formula, symmetry, case, method, remark, result
tetragonal BaCa2O7Ti2, I4/mmm, -, r2SCAN shifted to the HSE06 gap, -, ordinary refractive index at 589 nm 2.20; refractive index at 589 nm for light polarized along c 2.25
tetragonal Ag2Sn2Sr, P4/nmm, -, r²SCAN, -, "optical dielectric constant (real part, 633 nm) -5.8; imaginary permittivity ε″ at 633 nm 6.7"
monoclinic Ba3Ge2P4, C2/c, -, r2SCAN+rVV10, -, stiffness matrix element C46 -0.6 GPa
tetragonal IrO6Sc2, P4_2/mnm, -, r²SCAN, -, calculated lowest direct bandgap 0.40 eV; calculated fundamental gap including spin–orbit effects 0.26 eV
monoclinic CrMoTi2, C2/m, -, r²SCAN, -, maximum local magnetic moment 2.87 μ_B; μ_0M_s 0.00 T; Fermi-level spin polarization magnitude 0.00 %
monoclinic C12H24CaCl2N6O7, C2, hole carriers, HSE06 with spin–orbit coupling, -, absolute Seebeck coefficient S(T = 600 K) at doping level N = 1e+18 cm⁻³ 751 μV/K; absolute Seebeck coefficient S(T = 600 K) at doping level N = 1e+19 cm⁻³ 552 μV/K; absolute Seebeck coefficient S(T = 600 K) at doping level N = 1e+20 cm⁻³ 353 μV/K; absolute Seebeck coefficient S(T = 600 K) at doping level N = 1e+21 cm⁻³ 144 μV/K
Ag (elemental silver), -, -, vdW-DF3-opt1, doubtful, D(E) averaged from about 0.4 eV below to about 0.4 eV above EF 0.292 states/eV per atom
ilmenite zinc tin trioxide, -, -, "r2SCAN, averaged at 300 K, over all directions", -, direction-averaged hole mass 3.46 mₑ
NbSn2, P6222, -, r²SCAN, -, ⟨q_Bader⟩(Nb) 0.71 e; ⟨q_Bader⟩(Sn) -0.35 e
AlB2P3, P3m1, -, LDA, -, calculated min. direct gap 1.448 eV
normal spinel magnesium aluminum oxide, -, T = 300 K, r²SCAN, -, median mean free path of heat carriers 87 nm; median group velocity vg of the heat carriers 5.8 km/s; median relaxation time of heat-carrying phonons 13 ps
hexagonal Ca5Pt3, P6_3/mcm, -, r²SCAN, -, reflection dip wavelength λ_dip 410 nm; dip reflectivity R_dip 32 %
Li2Th(AsO4)2, P21/c, -, r²SCAN, -, enthalpy of formation -2.31 eV atom⁻¹
CaLaCrTiO6, Pc, -, r²SCAN, -, net magnetic moment μ 0.00 Bohr magnetons per atom
rhombohedral HfPu3Rb4Se8, R-3m, -, r2SCAN+rVV10, -, dNN(Hf–Se) 2.73 Å; dNN(Pu–Se) 2.93 Å; dNN(Rb–Se) 3.37 Å
monoclinic C7H7ClCuNO, P2_1/c, -, r2SCAN+rVV10, -, average Bader volume of N 13.3 Å^3; average Bader volume of H 6.1 Å^3; average Bader volume of Cu 13.6 Å^3; average Bader volume of C 9.9 Å^3; average Bader volume of O 18.2 Å^3; average Bader volume of Cl 27.5 Å^3